DFT results

Ca1 O5 S2 [C2/c, no. 15] | DFT-PBEsol | volume of the unit cell (Z = 4): 499.5 Å³
Ga2 La1 Rh3 [P6/mmm, no. 191] | DFT-PBEsol | volume of the unit cell (Z = 1): 102.8 Å³ | volume per atom: 17.13 Å³
In3GaAl4Sb3As5 [Pm] | DFT-PBEsol | volume of the unit cell (16 atoms): 433.2 Å³
Gd1 Ni1 Sn1 [Pnma, no. 62] | DFT-r2SCAN | volume of the unit cell (Z = 4): 247.4 Å³
BaKAuF6 [C2] | DFT-r2SCAN | volume of the unit cell (18 atoms): 345.1 Å³ | volume per atom: 19.17 Å³
Nb10 Ni1 Re1 [I4/mmm, no. 139] | DFT-PBEsol | volume of the unit cell: 401.0 Å³ | number of atoms in the cell: 24
Ag2 Cu1 Sb1 Te4 [I-42m, no. 121] | r²SCAN+rVV10 | volume of the unit cell (16 atoms): 491.4 Å³
L10 IrMn [P4/mmm] | DFT-PBE | volume of the unit cell: 26.50 Å³ | number of atoms in the cell: 2 | volume per atom: 13.25 Å³
MgBeZn2O4 [I-42m] | DFT-r2SCAN | volume of the unit cell: 165.9 Å³ | number of formula units Z: 2
Au2 Cd1 Ti1 [Fm-3m, no. 225] | DFT-PBEsol | volume of the unit cell: 275.7 Å³ | number of formula units Z: 4 | volume per atom: 17.23 Å³
Na3 S4 Sb1 [Cmc2₁, no. 36] | DFT-r2SCAN | volume of the unit cell: 745.9 Å³ | number of formula units Z: 4
Co1 Ge2 Zr1 [P4/nmm, no. 129] | DFT-PBEsol | volume of the unit cell (Z = 2): 125.0 Å³
Be1 Cd5 S5 Se1 [Cm, no. 8] | PET-OMat-S+D3(BJ) (machine-learned potential) | volume of the unit cell (Z = 2): 564.4 Å³
Ag2 Ge1 In1 [P2₁/m, no. 11] | DFT-r2SCAN | volume of the unit cell: 1621 Å³ | number of atoms in the cell: 80
Fe3 Na3 O8 Pt1 [R-3m, no. 166] | DFT-PBE (remark: not the ground state; doubtful: the cells may be in different spin or electronic states, so their differences needn't come from the stated change) | volume of the unit cell (hexagonal axes, 45 atoms): 533.2 Å³
As3 Cr1 Mn2 [P2/m, no. 10] | DFT-r2SCAN | volume of the unit cell: 417.1 Å³ | number of atoms in the cell: 24